Computed values

compound & space group & system & theory & result & experimental value \\
\hline
hexagonal Ta2SnB & P6_3/mmc & - & r2SCAN meta-GGA & imaginary part of the interband dielectric function at 3 eV 15; imaginary part of the interband dielectric function at 5 eV 14 & - \\
VCl3 & P-1 & - & r2SCAN+U+rVV10 & E above hull 0.0 meV/atom; density ρ 2.83 g/cm3 & VCl3 (R-3): density = 2.87 g/cm³ (X-ray density) \\
La2MgAg4Sn3 & P-4m2 & - & r2SCAN meta-GGA & absolute value of eQV_zz/h at the magnesium nucleus 2.35 MHz; Mg NQR frequency ν_NQR (highest line) 0.704 MHz & - \\
monoclinic RbMn3O8 & C2/m & - & HSE06 hybrid DFT & calculated minimum direct band gap 0.96 eV & - \\
rhombohedral CaTi4Se8 & R-3m & - & r2SCAN meta-GGA & shear modulus G 25.8 GPa; Young's modulus (Y) 63.3 GPa; Poisson's ratio σ 0.23; density ρ 4.53 g/cm3; bulk modulus (K) 35.4 GPa; elastic anisotropy index Aᵁ 1.5 & - \\
rhombohedral In2S3 & R-3c & at 600 kelvin & r2SCAN meta-GGA & ω at 50% κph accumulation 41 cm⁻¹; ω at 90% κph accumulation 127 cm⁻¹ & - \\
tetragonal Mg5InAl & P4/mmm & - & r2SCAN meta-GGA & plasma frequency 6.22 eV; root-mean-square Fermi velocity 10.1 ×10⁵ m/s; product of resistivity and mean free path 13.4 ×10⁻¹⁶ Ω m²; min. plasma freq. 6.06 eV; highest plasma frequency ωp in any direction 6.53 eV; ρλ product along the best axis 12.0 ×10⁻¹⁶ Ω m² & - \\
NaHgPO4 & Cmcm & at 300 K & r2SCAN meta-GGA & frequency at 50% cumulative lattice thermal conductivity for 100 nm grains 64 cm⁻¹ & - \\